DFT-PBEsol predicts that Nb3Pt2 in P6_3/mmc has a unit cell volume (10 atoms) of 189.3 Å³ and a volume per atom of 18.93 Å³.
HISS+SOC gives Ba2SrCa3Mg6 in C2/m a volume of the conventional unit cell (Z = 2) of 872.3 Å³.
hybrid DFT (HSE06) gives Ca2LaGaCu2Se6 in Pm a unit cell volume of 286.4 Å³ and a number of atoms in the cell of 12.
r²SCAN+rVV10 predicts that Rb2PuCl5 in Pnma has a unit cell volume (32 atoms) of 926.7 Å³.
DFT (r2SCAN) predicts that Mg2Ga2O5 in P63/mmc has a unit cell volume of 196.2 Å³, a number of formula units Z of 2 and a volume per atom of 10.90 Å³.
MACE-MPA-0 (machine-learned potential) predicts that MgZnSn2P4O16 in C2/m has a unit cell volume of 584.4 Å³ and a number of atoms in the cell of 48.
DFT-PBEsol gives AgCu2Ge in Fm-3m a unit cell volume of 223.2 Å³ and a number of atoms in the cell of 16.
hybrid DFT (HSE06) predicts that BiGaF6 in R-3 has a unit cell volume (hexagonal axes, 24 atoms) of 396.5 Å³.
r²SCAN+SOC predicts that Ta4Rh in I4/m has a cell volume V of 170.6 Å³ and a number of formula units Z of 2.
DFT-PBEsol gives Pt2Ag in I41/amd a unit cell volume (Z = 4) of 200.3 Å³.
DFT (r2SCAN) gives HfHg in P4/nmm a volume of the unit cell of 85.68 Å³ and a number of atoms in the cell of 4.
MACE-MPA-0 (machine-learned potential) predicts that PbSe2 (lead diselenide) in Fm-3m has a unit cell volume (12 atoms) of 339.6 Å³.
MACE-MPA-0 (machine-learned potential) gives half-Heusler AuCaBi a volume of the unit cell of 336.9 Å³ and a number of atoms in the cell of 12.
revPBE gives Ga4TeSe2S in Cm a volume of the unit cell of 428.8 Å³ and a number of formula units Z of 2.
DFT (r2SCAN) predicts that BaMg5 in P6/mmm has a unit cell volume of 175.3 Å³ and a number of formula units Z of 1.
PBE+U gives EuTl3Sb2As in P6_3/mmc a conventional cell volume (14 atoms) of 492.8 Å³ and a volume per atom of 35.20 Å³.
DFT (LDA) gives Ga2Ge2O7 in C2/c a unit cell volume of 509.9 Å³, a number of formula units Z of 4 and a volume per atom of 11.59 Å³.
DFT-PBEsol gives L12 Ni3Pd a unit cell volume (4 atoms) of 46.12 Å³.
DFT (r2SCAN) gives SrMg2Ir2B in P4/mmm a cell volume of 111.8 Å³ and a number of atoms in the cell of 6.
SevenNet-l3i5+D3(BJ) (machine-learned potential) gives HfF2I2 in Cmmm a unit cell volume (10 atoms) of 311.2 Å³.
DFT (r2SCAN) gives Zr2AgCu in P4mm a unit cell volume of 74.72 Å³ and a number of formula units Z of 1.
PET-OMat-S (machine-learned potential) predicts that Hf5Pt3 in P4/mmm has a unit cell volume (8 atoms) of 154.4 Å³ and a volume per atom of 19.30 Å³.
PET-OMat-S (machine-learned potential) gives Al5P3As2 in Cm a unit-cell volume of 437.6 Å³ and a number of formula units Z of 2.
MS2 predicts that omega-molybdenum has a cell volume V (3 atoms) of 47.37 Å³ and a volume per atom of 15.79 Å³.
r²SCAN+rVV10 predicts that PdSnBi in F-43m has a unit cell volume of 292.1 Å³ and a number of atoms in the cell of 12.
PET-OMat-S (machine-learned potential) gives Sc2Ni2Zn in Immm a unit-cell volume of 160.0 Å³ and a number of formula units Z of 2.
DFT (r2SCAN) predicts that BeGeB2P4 in I-4 has a cell volume (16 atoms) of 229.1 Å³ and a volume per atom of 14.32 Å³.
r²SCAN+rVV10 gives SnS (tin(II) sulfide) in Pca2_1 a unit cell volume of 216.2 Å³, a number of atoms in the cell of 8 and a volume per atom of 27.02 Å³.
DFT (LDA) predicts that CsAu (cesium auride) in Pm-3m has a unit cell volume of 65.60 Å³ and a number of atoms in the cell of 2.
BLYP+D3(BJ) gives Ca2PI in R-3m a unit cell volume (hexagonal axes) of 337.5 Å³ and a number of formula units Z of 3.
MACE-MPA-0 (machine-learned potential) predicts that YAl2BO6 in R32 has a unit cell volume (hexagonal axes) of 291.9 Å³ and a number of atoms in the cell of 30.
DFT-PBE predicts that VNi3B4 in P6_3/m has a volume of the unit cell (Z = 2) of 136.8 Å³.